DFT results

κ-Fe3AlC (Pm-3m) was studied in DFT-r2SCAN, where its total spin moment per formula unit equals 4.86 μB.
BaAu2Sn2 (P4/nmm) was studied in DFT-r2SCAN, where its total spin moment per formula unit equals 0.00 μB.
BiSn4PTe4 (C2/m) was studied in DFT-r2SCAN, where its total spin moment per formula unit equals 0.00 μB.
Within r2SCAN+U+rVV10, Ge2VF8 (P-1) is found to have a total spin moment per formula unit of 0.00 μB.
Within r2SCAN+rVV10, Np2BrCl5 (Pm) is found to have a total spin moment per formula unit of 0.00 μB.
CsLiB2C14 (Pmmm) was studied in DFT (LDA), where its total spin moment per formula unit equals 0.00 μB.
Fe2TaGe (Fm-3m) was studied in DFT-r2SCAN, where its total spin moment per formula unit equals 0.00 μB.
RbGaSe2 (C2/c) was studied in r2SCAN+rVV10, where its total spin moment per formula unit equals 0.00 μB.
Within DFT-r2SCAN, Rb4OF2 (I4/mmm) is found to have a total spin moment per formula unit of 0.00 μB.
Within OFR2, CuV2O6 (Amm2) (remark: another spin order may be lower) is found to have a total spin moment per formula unit of 1.00 μB.
Within DFT-r2SCAN, Gd6GeTe3Se2 (C2/m) (remark: not the ground state) is found to have a total spin moment per formula unit of 43.11 μB.
Within HSE06+D3, BiAsTe3 (R3m) is found to have a total spin moment per formula unit of 0.00 μB.
NbMnAl (P63/mmc) was studied in HISS (remark: another spin order may be lower), where its total spin moment per formula unit equals 2.68 μB.
Hg2HfBr6 (P-1) was studied in r2SCAN+rVV10, where its total spin moment per formula unit equals 0.00 μB.
Pb2TiRuO6 (I4/m) was studied in DFT-PBEsol (remark: another spin order may be lower), where its total spin moment per formula unit equals 1.98 μB.
SiPO3N (P1) was studied in DFT-r2SCAN, where its total spin moment per formula unit equals 0.00 μB.
NaPt2AlO6 (C2/m) was studied in r2SCAN+rVV10, where its total spin moment per formula unit equals 0.00 μB.
Rb2Se2O7 (P1) was studied in DFT-r2SCAN, where its total spin moment per formula unit equals 0.00 μB.
KTl2CrF6 (Fm-3m) was studied in PBE+U, where its total spin moment per formula unit equals 3.0 μB.
BiFeO3 (P4mm) was studied in rev-vdW-DF2, where its total spin moment per formula unit equals 0.00 μB.
Within r2SCAN+rVV10, CsPa3O2N4 (C2/c) is found to have a total spin moment per formula unit of 0.00 μB.
Within DFT-r2SCAN, U2TaC3 (P-6m2) is found to have a total spin moment per formula unit of 1.61 μB.
GdCo3Si2 (Imma) was studied in DFT-r2SCAN, where its total spin moment per formula unit equals 6.99 μB.
ScTiO (P4/nmm) was studied in DFT-r2SCAN, where its total spin moment per formula unit equals 0.00 μB.
Within DFT-r2SCAN, W3Re2B4C3 (P3m1) is found to have a total spin moment per formula unit of 0.00 μB.
Within DFT-r2SCAN, Mn3GeH (Pm-3m) is found to have a total spin moment per formula unit of 0.00 μB.
Within DFT-r2SCAN, Li2SrP2 (I4/mmm) is found to have a total spin moment per formula unit of 0.00 μB.
Within r2SCAN+rVV10, NbI (P63/m) is found to have a total spin moment per formula unit of 0.00 μB.
Within DFT-r2SCAN, VNi5As (P4/mmm) (remark: another spin order may be lower) is found to have a total spin moment per formula unit of 1.33 μB.
Within DFT-PBE, Zr2NbMn8Al (P3m1) (remark: doubtful; another spin order may be lower) is found to have a total spin moment per formula unit of 0.99 μB.
LaBiSc2O6 (Pmc21) was studied in DFT-HSE06, where its total spin moment per formula unit equals 0.00 μB.
Within r2SCAN+rVV10, SnGeSi2H2 (P3m1) is found to have a total spin moment per formula unit of 0.00 μB.